## Heusler ScPd₂Sn
PET-OMAD-S (machine-learned potential) results
volume of the conventional unit cell: 273.3 Å³
number of atoms in the cell: 16

## orthorhombic NbAgCo₂Ni₂ (Imm2, no. 44)
LDA results
remark: doubtful
volume of the conventional unit cell (Z = 2): 141.9 Å³
volume per atom: 11.83 Å³

## orthorhombic LiCa₂Ge₃ (Pnnm, no. 58)
GGA-PBEsol results
volume of the conventional unit cell (Z = 4): 522.0 Å³

## Au3SeF (P21/c)
r2SCAN+rVV10 results
volume of the conventional unit cell: 1454 Å³
number of atoms in the cell: 80
volume per atom: 18.18 Å³